{"formula": "Sc₂Zr₈O₁₉ (scandium zirconium oxide)", "sg": "P4̄m2, No. 115", "case": "holes", "xc": "r2SCAN+SOC", "remark": "The holes are so heavy that they may hop rather than move in bands, which the calculation assumes", "Seebeck coefficient at 300 K (doping 1e+18 per cm³) [μV/K]": 686, "Seebeck coefficient at 300 K (doping 1e+19 per cm³) [μV/K]": 487, "Seebeck coefficient at 300 K (doping 1e+20 per cm³) [μV/K]": 290}
{"formula": "intermetallic NiIr₂", "sg": "P3̄m1, No. 164", "xc": "r2SCAN+SOC", "orbital moments (spins along c, Ni) [μB]": 0.055}
{"formula": "intermetallic NbCo", "sg": "Cmcm, No. 63", "xc": "r2SCAN meta-GGA", "net moment [μB per atom]": 0.00}
{"formula": "NdOs3IrSb12", "sg": "R-3", "case": "(02-21) surface", "xc": "r2SCAN meta-GGA", "surface energy [J/m²]": 0.98}
{"formula": "GaAl7N8", "sg": "Cm", "case": "C on N's site, site 2a at 0.81 0 1", "xc": "HSE06 hybrid DFT", "transition level above valence band (+3/+1) [eV]": 0.10, "transition level below conduction band (+3/+1) [eV]": 5.13, "transition level above valence band (+1/0) [eV]": 0.64, "transition level below conduction band (+1/0) [eV]": 4.59, "transition level above valence band (0/-1) [eV]": 1.55, "transition level below conduction band (0/-1) [eV]": 3.68}
{"formula": "ErAs in contact with Ga₂AsP(001)", "xc": "r2SCAN meta-GGA", "interface energy [J/m²]": 1.03}
{"formula": "amorphous SiAlCaON (21.3 at.% Si, 15.4 at.% Al, 6 at.% Ca, 28.7 at.% O and 28.7 at.% N)", "xc": "r2SCAN meta-GGA", "remark": "a learned potential made the glass", "static dielectric constant": 8.82}
{"formula": "RbYSnBr₆ (rubidium yttrium tin bromide)", "sg": "P312, No. 149", "xc": "vdW-DF2", "calculated smallest direct gap [eV]": 3.507}
{"formula": "amorphous Al45Y37Si18 oxynitride with 31% N", "xc": "r2SCAN with HSE06's shift", "remark": "a learned potential made the glass", "calculated Tauc gap [eV]": 4.386, "refractive index at 633 nm": 1.932}
{"formula": "C11H13ClN2O2", "sg": "P21", "case": "H vacancy, site 2a at 0.18 0.02 0.57", "xc": "r2SCAN+rVV10 with HSE06 band edges", "transition level above valence band (0/-1) [eV]": 1.68, "transition level below conduction band (0/-1) [eV]": 2.49}
{"formula": "RuSiP₃O₁₁", "sg": "R3̄c, No. 167", "case": "at T = 600 K", "xc": "r2SCAN meta-GGA", "median free path (heat carriers) [nm]": 23, "median speed (heat carriers) [km/s]": 3.4, "median lifetime (heat carriers) [ps]": 7.4}
{"formula": "intermetallic Pt₃Au₅", "sg": "P2/m, No. 10", "xc": "r2SCAN meta-GGA", "electrons per atom (filled shells, Pt 5d)": 9.1, "band centre from the Fermi level (filled shells, Pt 5d) [eV]": -2.64, "electrons per atom (filled shells, Au 5d)": 9.7, "band centre from the Fermi level (filled shells, Au 5d) [eV]": -4.21}
{"formula": "Ge(PO₄)F", "sg": "Pnma, No. 62", "case": "CB electrons", "xc": "HSE06+SOC", "Seebeck coefficient at 300 K (doping 1e+18 per cm³) [μV/K]": -405, "Seebeck coefficient at 300 K (doping 1e+19 per cm³) [μV/K]": -214, "Seebeck coefficient at 300 K (doping 1e+20 per cm³) [μV/K]": -69}
{"formula": "intermetallic Sc₂CoAl₃", "sg": "P6₃/mmc, No. 194", "xc": "r2SCAN meta-GGA", "net moment [μB per atom]": 0.04}
{"formula": "Nb2TiMo", "sg": "Cmm2", "xc": "GGA-PBEsol", "density of states within about 0.2 eV of the Fermi level [states/eV per atom]": 1.280, "mean Fermi velocity [10⁵ m/s]": 3.466, "shear modulus (Hill average) [GPa]": 42.34, "Young's modulus (Hill average) [GPa]": 117.7, "Drude plasma energy (mean over directions) [eV]": 5.961, "resistivity times mean free path, ρλ (mean over directions) [10⁻¹⁶ Ω m²]": 6.378}
{"formula": "PrCrTeO₆", "sg": "P3̄1c, No. 163", "case": "Pr vacancy (V_Pr) diffusion, ion charge: 3, path: the easiest that leads in all three directions", "xc": "r2SCAN+U on a learned potential's paths", "migration barrier in all three directions [eV]": 5.16}